r²SCAN gives Sr₂Pb₂GdCu₃O₈ (No. 123) an energy of the lowest non-ferromagnetic order relative to the ferromagnetic state of -46 meV per magnetic atom.

HSE06 gives calcium chromate(V) (No. 15) (remark: the magnetic order is undecided) an energy of the lowest non-ferromagnetic order relative to the ferromagnetic state of -1 meV per magnetic atom.